DFT results

Task: estimate the HSE06 result for CaLaMnSnO6 (P1).
Answer: clamped-ion dielectric permittivity ε(∞) 4.40, optical refractive index 2.10, birefringence δ 0.086, optical reflectivity at photon energies below Eg 0.125 and electronic polarizability volume 15.8 Å³ per formula unit